Simulation summary

crystal  space group  functional  result
rhombohedral In2YTlO6  R3  r²SCAN shifted to the HSE06 gap  direct absorption onset at α = 1 μm⁻¹ 2.93 eV; computed absorption onset energy minus bandgap 0.34 eV; direct absorption onset at α = 10 μm⁻¹ 3.62 eV; α at 589 nm (direct transitions only) 0.00 per μm; ideal solar cell efficiency for a 0.5 μm thick absorber with direct absorption only 4.9 %
rhombohedral Y8GeSe3S4  R-3m  DFT (r2SCAN)  B_0 87 GPa